Computed values

Calculations on a free-standing 2D crystal of In2Sb2Se3Te3 [C2/m, monoclinic] (1 layer) with r²SCAN+D3(BJ) (remark: doubtful: the cells may differ in a second way, such as a distortion that only some of them made, so their differences needn't come from the stated change) yield a cleaving energy of 0.31 J/m².

Calculations on InAs(110) (F-43m) covered by ZrSi2(010) (Cmcm) with r²SCAN+rVV10 with HSE06 band edges (remark: this method failed a lab check: a barrier's change between two metals on one substrate) yield a Schottky barrier to the conduction band of -0.256 eV and a Schottky barrier to the valence band of 0.547 eV.

Calculations on Eu2GdOsO6 [R-3, rhombohedral] with r2SCAN yield a saturation magnetization of 1.52 T.

Calculations on La3Mg7Pd4 [C2/m] with r2SCAN yield a σ_abs/V for a small spherical nanoparticle in water at λ = 400–700 nm of 26 μm²/μm³ and a σ_abs/V for a small spherical nanoparticle in water at λ = 700–1350 nm of 4.6 μm²/μm³.

Calculations on HfZrW4 [F-43m, cubic] with r2SCAN yield an electronic DOS at the Fermi energy of 0.37 per eV per atom.

Calculations on CsYSe4 [P4/nbm, tetragonal] with r²SCAN+rVV10 yield a formation energy of -1.38 eV per atom.

Calculations on Zn2SnO4(001) (Imma) [spinel (100)] on AlWO4(20-1) (C2/m) with r²SCAN+rVV10 yield a shortest interfacial contact distance of 2.14 Å.

With r2SCAN, we obtain for Na2UF8 [I4/mmm, tetragonal] an EFG V_zz (Na) of 0.05 ×10²¹ V/m², a Na-site field-gradient asymmetry parameter of 0.00, an absolute value of eQV_zz/h at the sodium nucleus of 0.127 MHz, a highest Na NQR frequency of 0.063 MHz, an EFG V_zz (U) of -7.97 ×10²¹ V/m² and a U-site field-gradient asymmetry parameter of 0.00.